## tetragonal HfZrAl6 in I4/mmm
r2SCAN results
net moment per formula unit: 0.00 μB

## beta-Mg3As2 in P-3m1
r2SCAN results
total magnetic moment: 0.00 μB/formula unit

## hexagonal BiPO4 in P3121
r2SCAN results
magnetic moment: 0.00 μB per formula unit

## trigonal Nb4Mn6SiGe in P-3m1
PBEsol results
remark: another spin order may be lower
magnetic moment per formula unit: 5.35 μB